formula; space group; system; functional; remark; result
K3CuF7; P4/mbm; -; r²SCAN; -; net magnetic moment 0.01 μB/atom
Au2AgCu; Cmmm; -; r²SCAN; -; volume 16.1 Å³/atom
(001) NdPS surface; Pnma; outermost layer S, subsurface S and Nd, from the bulk band edges; r²SCAN; 4f levels left out; surface ionization energy 5.48 eV
ZrCrSi2; Immm; -; r²SCAN; -; "mean Bader basin volume (Zr) 13.6 Å³; mean Bader basin volume (Cr) 11.6 Å³; mean Bader basin volume (Si) 17.5 Å³"
LaOs2; P63/mmc; -; r2SCAN+rVV10, corrected for spin-orbit coupling; -; formation energy -0.07 eV/atom
MgNbCo2; -; (110) film, about 9 Å thick, with Ir for the outermost Co; optB86b-vdW; -; work function 4.36 eV
(101) CaCu4Sn2 surface; I4/mcm; -; r²SCAN; -; surface energy 1.03 J/m2
V2O5; C2/m; at 600 K; r2SCAN+rVV10; -; "lattice thermal conductivity (a) 3.7 W/(m K); lattice thermal conductivity (b) 5.8 W/(m K); lattice thermal conductivity (c) 2.2 W/(m K)"
AlSiP; R3m; -; r²SCAN; -; "Frohlich binding (hole) 10 meV; Frohlich binding (electron) 10 meV"
Si2SeS3; Cm; Ni_Si; HSE06; -; "transition level above valence band (0/-1) 1.27 eV; transition level below conduction band (0/-1) 2.22 eV; transition level above valence band (-1/-2) 2.34 eV; transition level below conduction band (-1/-2) 1.15 eV"
Ba2Pt3AuSn4; P-4m2; -; r²SCAN; -; volume 24.7 Å³/atom
CuP2; P21/c; -; an optimally tuned hybrid (PBE-based); -; "tuned share of exact exchange at short range 18.3 %; spread of the Wannier function that it's tuned on 2.14 Å²"